compound; space group; functional; E_mix (ref. LuScTa₂O₈ and LuScNb₂O₈, both P2) [meV atom⁻¹]
monoclinic LuScTaNbO₈; No. 3; DFT (r2SCAN); -0.584